## BeAg2SnTe4 [I-4]
SCAN results
remark: doubtful: it includes the strain energy of another functional's geometry
formation energy per atom: -0.19 eV atom⁻¹